DFT results

K2PdBr4 (P4/mmm, No. 123) / r²SCAN / conventional cell volume 238.4 Å³ / number of atoms in the cell 7 / volume per atom 34.06 Å³